formula	symmetry	method	result
Zn₂NaRbP₂	P-3m1	DFT-r2SCAN	distance to the convex hull 0.0 meV atom⁻¹; cohesive energy 2.48 eV/atom; mass per unit volume 3.64 g/cm^3
MnGa2Se3S	P1	DFT-r2SCAN	distance to the convex hull 4 meV atom⁻¹; cohesive energy 3.60 eV/atom; mass per unit volume 4.51 g/cm^3
SnSr₃As₄	Pnma	r2SCAN+rVV10	distance to the convex hull 83 meV atom⁻¹; cohesive energy 3.68 eV/atom; mass per unit volume 4.91 g/cm^3; formation energy per atom including spin-orbit coupling -0.987 eV/atom
Cu₃LaSe₃	R-3	DFT-r2SCAN	distance to the convex hull 38 meV atom⁻¹; cohesive energy 4.23 eV/atom; mass per unit volume 6.34 g/cm^3
IrNiF₆	P-31c	r2SCAN+U	distance to the convex hull 9 meV atom⁻¹; mass per unit volume 6.39 g/cm^3; formation energy per atom including spin-orbit coupling -1.933 eV/atom
SrGa2Ge2O8	P21/c	DFT-r2SCAN	distance to the convex hull 0.0 meV atom⁻¹; cohesive energy 5.13 eV/atom; mass per unit volume 4.33 g/cm^3
BiTlCs₂Br₆	P2₁/c	r2SCAN+rVV10	distance to the convex hull 18 meV atom⁻¹; cohesive energy 2.92 eV/atom; mass per unit volume 4.84 g/cm^3; formation energy per atom including spin-orbit coupling -1.329 eV/atom
Tl₂LiNaI₄	P2/m	r2SCAN+rVV10	distance to the convex hull 29 meV atom⁻¹; cohesive energy 2.70 eV/atom; mass per unit volume 5.52 g/cm^3; formation energy per atom including spin-orbit coupling -0.994 eV/atom
Ta₂BaCs₂O₇	I4/mmm	DFT-r2SCAN	distance to the convex hull 0.0 meV atom⁻¹; cohesive energy 6.21 eV/atom; mass per unit volume 7.34 g/cm^3; formation energy per atom including spin-orbit coupling -2.945 eV/atom
KGe₂Te₄	Cm	r2SCAN+rVV10	distance to the convex hull 20 meV atom⁻¹; cohesive energy 3.07 eV/atom; mass per unit volume 4.62 g/cm^3; formation energy per atom including spin-orbit coupling -0.341 eV/atom
AgTeO₂F	P2₁/m	r2SCAN+rVV10	distance to the convex hull 134 meV atom⁻¹; cohesive energy 3.50 eV/atom; mass per unit volume 6.09 g/cm^3; formation energy per atom including spin-orbit coupling -1.039 eV/atom
RbAsClF₃	P-1	DFT-r2SCAN	distance to the convex hull 0.0 meV atom⁻¹; cohesive energy 3.56 eV/atom; mass per unit volume 3.39 g/cm^3